First-principles data

TaNbS2Cl2 (space group Pm) by vdW-DF-cx -> density 5.63 g/cm³, energy above competing phases 117 meV/atom, states at Fermi level 0.19 per eV per atom
ReAl (space group P4/nmm), no spin by r2SCAN -> density 12.55 g/cm³, cohesive energy 5.93 eV/atom, states at Fermi level 0.15 per eV per atom
Li4LaBi3 (space group P4/mmm) by PBE -> density 6.50 g/cm³, energy above competing phases 92 meV/atom, cohesive energy 2.85 eV/atom, states at Fermi level 0.18 per eV per atom
U5C2PS2 (space group R-3m) by r2SCAN -> density 11.13 g/cm³, cohesive energy 6.24 eV/atom, states at Fermi level 0.70 per eV per atom